Simulation summary

InGaAlP3 (Imm2) was studied in PET-OMAD-S (machine-learned potential), where its conventional cell volume (12 atoms) equals 262.7 Å³ and its volume per atom equals 21.89 Å³.
Within r²SCAN, Ag2HgGeSe4 (I-42m) is found to have a conventional cell volume of 425.6 Å³ and a number of atoms in the cell of 16.
Within PET-OMAD-S (machine-learned potential), WTiK₂O₆ (R3m, rhombohedral) is found to have a conventional cell volume (hexagonal axes, Z = 3) of 363.3 Å³.
hexagonal WC (P-6m2) was studied in GGA-PBE, where its conventional cell volume equals 21.10 Å³ and its number of atoms in the cell equals 2.
NiRuSi (Pnma, orthorhombic) was studied in HSE06, where its conventional cell volume equals 140.2 Å³ and its number of atoms in the cell equals 12.
CuScGe (F4̄3m, cubic) was studied in r²SCAN, where its conventional cell volume equals 206.8 Å³ and its number of atoms in the cell equals 12.
Pd₂CaAs₂ (I4/mmm, tetragonal) was studied in r²SCAN, where its conventional cell volume (10 atoms) equals 189.6 Å³.
Sr2Ca2P2O (I4/mmm) was studied in r²SCAN+rVV10, where its conventional cell volume equals 325.4 Å³ and its number of formula units Z equals 2.
Al₂Ca₂Ge₃ (C2/m, monoclinic) was studied in r²SCAN, where its conventional cell volume (28 atoms) equals 634.8 Å³.
MgTcGaAl3 (P6322) was studied in r²SCAN, where its conventional cell volume (Z = 2) equals 184.0 Å³ and its volume per atom equals 15.33 Å³.
ordered Sn₀.₂₅Ge₀.₁₂₅Si₀.₆₂₅ (P1, triclinic) was studied in r²SCAN, where its conventional cell volume equals 381.6 Å³ and its number of atoms in the cell equals 16.
lithium orthothiostannate (Fmm2, orthorhombic) was studied in GGA-PBEsol, where its conventional cell volume (36 atoms) equals 702.0 Å³ and its volume per atom equals 19.50 Å³.